compound	symmetry	method	result
NpO₂F₂	R3̄m	BEEF-vdW	unit cell volume (hexagonal axes) 252.1 Å³; number of formula units Z 3; volume per atom 16.81 Å³
Sc2NiPtPd2ZnCd	I212121	MACE-MPA-0 (machine-learned potential)	volume of the conventional unit cell 524.9 Å³; number of formula units Z 4
ZnCd₃Se₃Te	P3m1	LDA	unit-cell volume 218.1 Å³; number of formula units Z 1
ZrSeHI	R3m	rev-vdW-DF2	volume of the unit cell (hexagonal axes) 247.2 Å³; number of atoms in the cell 12
Zn₂B₂O₅	P1̄	r2SCAN	cell volume 173.3 Å³; number of formula units Z 2; volume per atom 9.630 Å³
Nb₂ScK₃O₈	P3̄m1	SCAN+rVV10	cell volume V (Z = 1) 223.9 Å³; volume per atom 15.99 Å³
ScYSbAsO₈	I4̄m2	HSE06	unit-cell volume 312.2 Å³; number of atoms in the cell 24; volume per atom 13.01 Å³
SiGa	Amm2	r2SCAN	volume of the conventional unit cell (16 atoms) 266.0 Å³; volume per atom 16.63 Å³
MoHfNa₂O₆	R3	PBE	unit cell volume (hexagonal axes, Z = 3) 369.7 Å³
rock-salt NaCl	-	PBE+D3	volume of the unit cell 181.2 Å³; number of atoms in the cell 8
Mo3PtS4Te4	R3m	r2SCAN	unit-cell volume (hexagonal axes) 822.2 Å³; number of formula units Z 3; volume per atom 22.84 Å³
delta′-NbN	P63/mmc	PBE	unit-cell volume (4 atoms) 42.99 Å³; volume per atom 10.75 Å³
defect chalcopyrite Ga₂ZnS₄	I4̄	r2SCAN-L	unit cell volume (Z = 2) 293.6 Å³
Sc2IrGe3	Cm	r2SCAN	unit cell volume 212.3 Å³; number of formula units Z 2; volume per atom 17.69 Å³
Be₃Co₁₃Mn₂Si₂	I4/mmm	PBE	unit cell volume (Z = 2) 420.0 Å³
CdPuF5	C2/c	r2SCAN	volume of the unit cell 505.7 Å³; number of formula units Z 4; volume per atom 18.06 Å³
CdV2O6	Cmce	r2SCAN+D4	unit cell volume (Z = 4) 497.9 Å³; volume per atom 13.83 Å³
Cu2Co3Ni3	P4mm	EAM (force field)	unit cell volume (Z = 1) 89.62 Å³
Al₂PtCaSi	I4mm	r2SCAN	unit cell volume 185.0 Å³; number of atoms in the cell 10
Ta₂CuSb₃	P4̄m2	r2SCAN	unit cell volume 118.0 Å³; number of formula units Z 1; volume per atom 19.67 Å³
Ga₄Ti₈CN₃	P3̄m1	r2SCAN	unit cell volume (Z = 1) 209.1 Å³; volume per atom 13.07 Å³
GeBi2Te4	R-3m	vdW-DF-C09	cell volume V (hexagonal axes) 667.2 Å³; number of formula units Z 3; volume per atom 31.77 Å³
CClN	I4mm	HSE06+D3	volume of the unit cell 148.1 Å³; number of formula units Z 2; volume per atom 24.68 Å³
MnTl₂SiTe₄	I4̄2m	GAM	conventional cell volume (16 atoms) 579.9 Å³; volume per atom 36.24 Å³